At the r2SCAN meta-GGA level, amorphous Co₅₉Fe₃₀Nb₁₁ (remark: a learned potential made the glass) shows a harmonic specific heat at 100 K of 0.226 J/g·K, a harmonic specific heat at 150 K of 0.302 J/g·K, a harmonic specific heat at 200 K of 0.340 J/g·K, a harmonic specific heat at 250 K of 0.361 J/g·K, a harmonic specific heat at 300 K of 0.373 J/g·K and a harmonic specific heat at 400 K of 0.386 J/g·K.

According to r2SCAN+rVV10, amorphous (Ta₂O₅)₀.₃₉₉(HfO₂)₀.₅₀₃(SiO₂)₀.₀₉₈ (remark: a learned potential made the glass) has a harmonic specific heat at 500 K of 0.349 J/g·K and a harmonic specific heat at 600 K of 0.362 J/g·K.